DFT-r2SCAN run on Y3RhB7 (Cmcm) finished: mean imaginary dielectric constant ε₂ due to interband transitions at wavelengths of 800 to 2500 nm = 23
DFT-r2SCAN run on Al3Ta2 (Fdd2) finished: mean imaginary dielectric constant ε₂ due to interband transitions at wavelengths of 800 to 2500 nm = 32